{"compound": "Sr₂BiTaO₆", "space_group": "#87", "method": "SevenNet-0 (machine-learned potential)", "cell volume (Z = 2) [Å³]": 303.7}